Calculated properties

| compound | symmetry | theory | result |
|---|---|---|---|
| tetragonal TlAlPAs | P-4m2 | PET-OMAD-S (machine-learned potential) | unit cell volume (Z = 2) 198.4 Å³ |
| trigonal Mg6Sc5Ti7S24 | P-3m1 | r2SCAN meta-GGA | unit cell volume 860.6 Å³; number of atoms in the cell 42; volume per atom 20.49 Å³ |
| tetragonal TiTa2Si2 | P4/mbm | r2SCAN meta-GGA | unit cell volume 153.4 Å³; number of formula units Z 2 |
| Ge7C | P-43m | DFT-LDA | volume of the unit cell (8 atoms) 150.8 Å³ |
| monoclinic Li2SO3 | Cc | DFT-LDA | unit cell volume 240.1 Å³; number of atoms in the cell 24 |
| trigonal NbWSSe3 | P3m1 | GFN1-xTB (tight binding) | cell volume 107.0 Å³; number of formula units Z 1 |
| tetragonal BaAu2Ge2 | I4/mmm | mBEEF | conventional cell volume (Z = 2) 225.7 Å³; volume per atom 22.57 Å³ |
| orthorhombic In2B2AsSb3 | Pmm2 | HSE06 hybrid DFT | conventional cell volume (8 atoms) 193.8 Å³ |